{"formula": "GaAlBN3", "sg": "P21, #4", "xc": "r2SCAN", "volume of the conventional unit cell [Å³]": 237.8, "number of atoms in the cell": 24}
{"formula": "GaGeSe", "sg": "P-3m1, #164", "xc": "optB86b-vdW", "volume of the conventional unit cell (6 atoms) [Å³]": 147.3}
{"formula": "Ti3Cu2", "sg": "I4/mmm, #139", "xc": "LDA", "volume of the conventional unit cell (10 atoms) [Å³]": 137.7, "volume per atom [Å³]": 13.77}
{"formula": "ZrV2W3", "sg": "Cmmm, #65", "xc": "SevenNet-l3i5 (machine-learned potential)", "volume of the conventional unit cell (Z = 2) [Å³]": 196.3}
{"formula": "TlH2SI", "sg": "Pmma, #51", "xc": "r2SCAN+rVV10", "volume of the conventional unit cell (10 atoms) [Å³]": 286.1}
{"formula": "Rb2PtS2", "sg": "Immm, #71", "xc": "OFR2", "volume of the conventional unit cell [Å³]": 256.8, "number of formula units Z": 2, "volume per atom [Å³]": 25.68}
{"formula": "Sr2Pd3CuBi4", "sg": "P-4m2", "xc": "r2SCAN", "volume of the conventional unit cell [Å³]": 254.0, "number of formula units Z": 1}
{"formula": "SrMg2O3", "sg": "Immm, #71", "xc": "r2SCAN+D3(BJ)-ATM", "volume of the conventional unit cell [Å³]": 145.1, "number of formula units Z": 2}
{"formula": "Ni5Co2SiGe3", "sg": "P3m1, #156", "xc": "MACE-MPA-0 (machine-learned potential)", "volume of the conventional unit cell [Å³]": 135.6, "number of formula units Z": 1}
{"formula": "BaPtTe", "sg": "P-6m2, #187", "xc": "PET-OMat-S (machine-learned potential)", "volume of the conventional unit cell (Z = 1) [Å³]": 89.85, "volume per atom [Å³]": 29.95}
{"formula": "Cs2AgLaCl6", "sg": "Fm-3m, #225", "xc": "PBEsol", "volume of the conventional unit cell [Å³]": 1266, "number of atoms in the cell": 40}
{"formula": "Pb2Rh2O7", "sg": "Fd-3m, #227", "xc": "SCAN", "volume of the conventional unit cell [Å³]": 1050, "number of atoms in the cell": 88}
{"formula": "MoW7", "sg": "P4/mmm, #123", "xc": "PBEsol", "volume of the conventional unit cell [Å³]": 125.3, "number of formula units Z": 1}
{"formula": "Li2SOH2", "sg": "Pmn21, #31", "xc": "r2SCAN", "volume of the conventional unit cell (12 atoms) [Å³]": 131.3}
{"formula": "In2SSe2", "sg": "R-3m, #166", "xc": "HSE06+D3", "volume of the conventional unit cell (hexagonal axes) [Å³]": 369.5, "number of atoms in the cell": 15, "volume per atom [Å³]": 24.63}
{"formula": "Mn3MoN4", "sg": "R-3m, #166", "xc": "r2SCAN", "volume of the conventional unit cell (hexagonal axes, 48 atoms) [Å³]": 461.3}
{"formula": "LiMgPtBi", "sg": "F-43m, #216", "xc": "HSE06", "volume of the conventional unit cell (16 atoms) [Å³]": 291.4}
{"formula": "Pb2SnTiO6", "sg": "Fm-3m, #225", "xc": "r2SCAN", "volume of the conventional unit cell [Å³]": 514.1, "number of atoms in the cell": 40}
{"formula": "Mg2NiAg", "sg": "Fm-3m", "xc": "HSE12s", "volume of the conventional unit cell (Z = 4) [Å³]": 257.9}
{"formula": "barium monoferrite (BaFe2S4)", "xc": "r2SCAN+rVV10", "volume of the conventional unit cell [Å³]": 311.5, "number of formula units Z": 2, "volume per atom [Å³]": 22.25}
{"formula": "V3As7", "sg": "P-3m1, #164", "xc": "r2SCAN+rVV10", "volume of the conventional unit cell (10 atoms) [Å³]": 178.1}
{"formula": "BaYB2O6", "sg": "R-3, #148", "xc": "r2SCAN", "volume of the conventional unit cell (hexagonal axes, Z = 3) [Å³]": 430.5}
{"formula": "tin monocarbide", "sg": "P3m1, #156", "xc": "r2SCAN", "volume of the conventional unit cell (Z = 3) [Å³]": 99.08}
{"formula": "GaSc5N6", "sg": "P-6m2, #187", "xc": "PBEsol", "volume of the conventional unit cell (Z = 1) [Å³]": 154.2}